amorphous Hf29.9La4.1O66
functional: r2SCAN+rVV10
remark: a learned potential made the glass
electronic dielectric constant: 4.34
static dielectric constant: 20.7

amorphous Ga17.3In13.5Zn11.4O57.7
functional: r2SCAN+rVV10
remark: a learned potential made the glass
electronic dielectric constant: 3.96
static dielectric constant: 14.1

amorphous GeAsTeSe (atomic ratio Ge:As:Te:Se = 26:5:44:25)
functional: r2SCAN+rVV10
remark: a learned potential made the glass
electronic dielectric constant: 12.0
static dielectric constant: 20.1

amorphous SiN0.389 (mass density 2.377 g cm⁻³)
functional: r2SCAN+rVV10
remark: a learned potential made the glass
electronic dielectric constant: 11.0
static dielectric constant: 13.3

amorphous In54Sn30Zn16 oxide
functional: r2SCAN+rVV10
remark: a learned potential made the glass
electronic dielectric constant: 4.40
static dielectric constant: 15.6

amorphous B14.8Si12.8Ca12.4O60.1
functional: r2SCAN+rVV10
remark: a learned potential made the glass
electronic dielectric constant: 2.53
static dielectric constant: 6.85

amorphous In47Sn30Zr23 oxide
functional: r2SCAN+rVV10
remark: a learned potential made the glass
electronic dielectric constant: 4.44
static dielectric constant: 17.5

amorphous AsSbSe (atomic ratio As:Sb:Se = 20:34:46)
functional: r2SCAN+rVV10
remark: a learned potential made the glass
electronic dielectric constant: 12.1
static dielectric constant: 27.3

amorphous Ga22.6Sn10.8Hf3.7O62.9
functional: r2SCAN+rVV10
remark: a learned potential made the glass
electronic dielectric constant: 3.90
static dielectric constant: 13.5

amorphous GeTeSe (atomic ratio Ge:Te:Se = 37:50:13)
functional: r2SCAN+rVV10
remark: a learned potential made the glass
electronic dielectric constant: 15.3
static dielectric constant: 26.7

amorphous Zr29.1Bi3Ti1.7O66.2
functional: r2SCAN+rVV10
remark: a learned potential made the glass
electronic dielectric constant: 4.83
static dielectric constant: 28.3

amorphous Al64La18Y18 oxide
functional: r2SCAN+rVV10
remark: a learned potential made the glass
electronic dielectric constant: 3.29
static dielectric constant: 13.4